ThGe [Fm-3m, no. 225] by r2SCAN → imaginary dielectric function ε2 (interband only) at 3 eV 13, imaginary dielectric function ε2 (interband only) at 5 eV 7.8
BaGa2Bi2 [I4/mmm, no. 139] by r2SCAN+rVV10 → DOS at the Fermi level (SOC included) 0.37 per eV per atom
CsErSiS4 [P2_12_12_1, no. 19] by HSE06 → high-frequency dielectric constant 4.20, refr. index 2.05, birefringence δ 0.188, normal-incidence reflectivity from ε∞ 0.119, high-frequency polarizability α∞ 22.5 Å³ per formula unit
AuTi3N2 [P6_3/mmc, no. 194] by r2SCAN → density of states at the Fermi energy 0.64 per eV per atom
Sr3AlN3 [P2_1/c, no. 14] by HSE06 → calculated direct band gap 3.00 eV, calculated Eg^SOC 2.84 eV
W4Rh [R-3m, no. 166] by PBEsol → elastic stiffness constant C33 548.5 GPa, elastic stiffness constant C44 99.39 GPa, Drude ħω_p (rms average over x, y and z) 5.292 eV, ħω_p,ab 5.066 eV, bare c-axis plasma frequency ωp,c 5.716 eV, bulk resistivity × MFP, directional mean 7.522 10⁻¹⁶ Ω m²
TaPt8Zn2 [C2/m, no. 12] by r2SCAN → PDOS(EF) of tantalum 5d orbitals per eV per atom of Ta 0.73, PDOS(EF) of platinum 5d orbitals per eV per atom of Pt 0.70, PDOS(EF) of zinc 3d orbitals per eV per atom of Zn 0.014
MgHfV2O6 [P1, no. 1] by HSE06 → calculated direct band gap 2.98 eV, calculated Eg^SOC 2.93 eV